At the r2SCAN level, monoclinic C4 Ir1 La3 in No. 12 shows a volume of the unit cell (Z = 2) of 288.6 Å³.
According to PET-MAD-S 1.6+D3(BJ) (machine-learned potential), monoclinic C6 F4 I2 in No. 14 has a volume of the unit cell (24 atoms) of 426.1 Å³ and a volume per atom of 17.75 Å³.
At the r2SCAN level, tetragonal Ga3 Sr1 Zn1 in No. 119 shows a volume of the unit cell (10 atoms) of 203.7 Å³.
At the PBEsol level, hexagonal Na3P in No. 194 shows a volume of the unit cell of 184.4 Å³, a number of formula units Z of 2 and a volume per atom of 23.05 Å³.
According to r2SCAN, GaAl3N4 in C2/m has a volume of the unit cell of 136.3 Å³ and a number of atoms in the cell of 16.
According to WC, cubic Ge4 Si1 Sn3 in No. 215 has a volume of the unit cell of 211.3 Å³, a number of formula units Z of 1 and a volume per atom of 26.41 Å³.
At the MACE-MPA-0+D3(BJ) (machine-learned potential) level, monoclinic Ba1 S2 Sr2 Te1 in No. 9 shows a volume of the unit cell (Z = 4) of 770.0 Å³ and a volume per atom of 32.08 Å³.
According to SevenNet-l3i5 (machine-learned potential), trigonal Ga1 Sb1 Si1 in No. 164 has a volume of the unit cell of 155.0 Å³, a number of atoms in the cell of 6 and a volume per atom of 25.83 Å³.
At the r2SCAN+SOC level, monoclinic C4 Nb2 Ta1 W1 in No. 8 shows a volume of the unit cell of 180.0 Å³ and a number of atoms in the cell of 16.
According to r2SCAN, tetragonal Ga1 Mn1 Ni1 in No. 107 (remark: doubtful) has a volume of the unit cell (6 atoms) of 78.18 Å³.
According to PBE, orthorhombic Ag1 Ba1 Si1 Sr1 in No. 59 has a volume of the unit cell of 263.4 Å³ and a number of formula units Z of 2.
At the optB88-vdW level, orthorhombic Mo5 Ru3 in No. 65 shows a volume of the unit cell of 244.0 Å³ and a number of atoms in the cell of 16.
According to HSE06, cubic Ag1 Al1 Ir1 Zr1 in No. 216 has a volume of the unit cell of 268.0 Å³ and a number of formula units Z of 4.
At the r2SCAN level, LiTh2N3 in Immm shows a volume of the unit cell of 174.1 Å³ and a number of atoms in the cell of 12.
At the PBEsol level, orthorhombic Al1 P3 Si1 in No. 62 shows a volume of the unit cell (20 atoms) of 349.5 Å³.
According to rVV10, trigonal ordered PdSe0.75S1.25 in No. 156 has a volume of the unit cell of 231.2 Å³ and a number of atoms in the cell of 12.
According to vdW-DF-cx, 3R-WS2 has a volume of the unit cell (hexagonal axes) of 159.1 Å³ and a number of formula units Z of 3.
At the PBEsol level, orthorhombic Cd2 Mg1 S3 in No. 71 shows a volume of the unit cell (12 atoms) of 228.0 Å³ and a volume per atom of 19.00 Å³.
At the PBEsol level, tetragonal B1 C1 Fe1 Lu1 in No. 99 shows a volume of the unit cell (8 atoms) of 89.80 Å³ and a volume per atom of 11.23 Å³.
According to r2SCAN, monoclinic Al2 K1 Na1 Po3 Te1 in No. 5 has a volume of the unit cell (16 atoms) of 528.7 Å³ and a volume per atom of 33.05 Å³.
At the r2SCAN+D4 level, hexagonal Ge1 N2 Y3 in No. 194 shows a volume of the unit cell of 210.1 Å³ and a number of atoms in the cell of 12.
At the PBEsol level, monoclinic Al2 Ga1 Lu1 O6 in No. 8 shows a volume of the unit cell (Z = 2) of 224.1 Å³.
According to PBEsol, Tl4PbTe3 in I4/mcm has a volume of the unit cell of 998.7 Å³ and a number of atoms in the cell of 32.
According to SevenNet-0 (machine-learned potential), YNbO4 in Cmmm has a volume of the unit cell (12 atoms) of 166.1 Å³.
At the r2SCAN+rVV10 level, monoclinic Pu2 S6 Tl3 Y1 in No. 12 shows a volume of the unit cell (Z = 2) of 637.0 Å³.
According to PBEsol, fcc Pd has a volume of the unit cell (4 atoms) of 58.20 Å³.
At the rev-vdW-DF2 level, Pb4SiC5 in R3m shows a volume of the unit cell (hexagonal axes) of 536.5 Å³ and a number of formula units Z of 3.
According to HSEsol, orthorhombic SmCrO3 has a volume of the unit cell of 218.8 Å³, a number of atoms in the cell of 20 and a volume per atom of 10.94 Å³.
According to HSE06, monoclinic Br2 Cl3 Tl5 in No. 12 has a volume of the unit cell of 728.0 Å³ and a number of formula units Z of 2.
At the r2SCAN level, LaNi6In6 in Immm shows a volume of the unit cell of 438.9 Å³, a number of atoms in the cell of 26 and a volume per atom of 16.88 Å³.
According to r2SCAN, CaNi4B in P6/mmm has a volume of the unit cell (12 atoms) of 146.4 Å³.
At the MS-B86bl level, orthorhombic C3 Mo1 Nb1 W1 in No. 38 shows a volume of the unit cell (12 atoms) of 128.9 Å³.